DFT results

[DFT (r2SCAN)] Pr₂Ni₂Sn (space group Immm, No. 71), (112) surface plane: adsorption energy of intact N₂ (r²SCAN) = -0.99 eV